Computed values

* cesium silver bismuth bromide double perovskite: PET-MAD-S 1.6 (machine-learned potential) unit cell volume (40 atoms) 1456 Å³